Calculated properties

ScTa2NbC4 [P2/m] was studied in r2SCAN, where its volume of the conventional unit cell (8 atoms) equals 90.96 Å³. Ba4Mg2P3Cl3 [C2/m] was studied in PBEsol, where its cell volume (Z = 2) equals 748.0 Å³ and its volume per atom equals 31.17 Å³. TiFe3Si2 [P-3m1] was studied in r2SCAN, where its cell volume (12 atoms) equals 130.4 Å³. AgHg2InTe3Se [Cm] was studied in HSE06, where its unit cell volume equals 531.0 Å³ and its number of atoms in the cell equals 16. PbTiN2 [P4/nmm] was studied in PBEsol, where its volume of the conventional unit cell equals 112.8 Å³ and its number of formula units Z equals 2. Mn5Ni5H [C2/m] was studied in r2SCAN, where its volume of the unit cell equals 253.9 Å³ and its number of formula units Z equals 2. ordered ZnSe0.25Te0.75 [R3m] was studied in LDA, where its conventional cell volume (hexagonal axes, 24 atoms) equals 622.7 Å³. FeAu5 [C2/m] was studied in r2SCAN, where its unit cell volume (12 atoms) equals 203.0 Å³ and its volume per atom equals 16.92 Å³. Within r2SCAN+SOC, Sc8AsP3S4 [R-3m] is found to have a volume of the conventional unit cell (hexagonal axes) of 888.3 Å³ and a number of formula units Z of 3. La3HfPd12 [P4/mmm] was studied in r2SCAN, where its cell volume V equals 285.1 Å³ and its number of atoms in the cell equals 16. HfAu2In [P4/mmm] was studied in r2SCAN-L, where its cell volume V (4 atoms) equals 79.98 Å³. Within SCAN, α-VIr is found to have a cell volume (8 atoms) of 106.7 Å³. SnZnO2 [P21/m] was studied in PBE+D3(BJ), where its cell volume V (Z = 2) equals 120.4 Å³ and its volume per atom equals 15.05 Å³. Within PBEsol, NaFeI4 [I-4] (remark: not the ground state) is found to have a cell volume V (12 atoms) of 518.9 Å³. wurtz-stannite Cu2CdSiS4 was studied in r2SCAN+rVV10, where its volume of the unit cell (16 atoms) equals 301.6 Å³. Within PBEsol, ScGaO3 [P63/mmc] is found to have a unit cell volume of 109.5 Å³ and a number of formula units Z of 2. Ni3N [P6322] was studied in PET-OMat-S (machine-learned potential), where its unit cell volume (Z = 2) equals 78.73 Å³. TiO(SeO4) [P21/c] was studied in r2SCAN+rVV10, where its conventional cell volume (Z = 4) equals 359.8 Å³ and its volume per atom equals 12.85 Å³. SrPbTi2O6 [Amm2] was studied in r2SCAN, where its cell volume (20 atoms) equals 248.0 Å³ and its volume per atom equals 12.40 Å³. Within HSE06, TiRh2Ni [P4/mmm] is found to have a volume of the unit cell of 52.00 Å³, a number of formula units Z of 1 and a volume per atom of 13.00 Å³. Within r2SCAN+rVV10, C24H34N2O10 [P-1] is found to have a cell volume V (70 atoms) of 603.4 Å³. Within r2SCAN+rVV10, BaHCl3 [P21/c] is found to have a cell volume of 508.0 Å³ and a number of atoms in the cell of 20. Sr2Y2AgAuSe6 [Amm2] was studied in HSE06, where its cell volume equals 615.1 Å³ and its number of formula units Z equals 2. Na2CuP [Cmcm] was studied in optB86b-vdW, where its unit cell volume (16 atoms) equals 310.6 Å³. CuGa2O4 [I41/amd] was studied in r2SCAN+U, where its conventional cell volume equals 285.9 Å³ and its number of atoms in the cell equals 28. PbVO3Cl [Pnma] was studied in PBE0, where its unit cell volume equals 408.7 Å³ and its number of atoms in the cell equals 24. Ge4SSe3 [Pm] was studied in LDA, where its unit cell volume equals 169.0 Å³ and its number of formula units Z equals 1. ScGeIO6 [P312] was studied in MACE-MPA-0 (machine-learned potential), where its unit-cell volume (Z = 1) equals 123.9 Å³. CrPS3 [C2/m] was studied in rVV10, where its unit cell volume (20 atoms) equals 387.3 Å³. CaCu3Se3 [P63/mmc] was studied in r2SCAN+rVV10, where its volume of the unit cell (14 atoms) equals 276.5 Å³. LiMg2In [P4/mmm] was studied in r2SCAN, where its unit cell volume (Z = 1) equals 84.20 Å³ and its volume per atom equals 21.05 Å³. Within PBE, monoclinic ZrO2 [P21/c] is found to have a cell volume of 144.1 Å³, a number of atoms in the cell of 12 and a volume per atom of 12.01 Å³.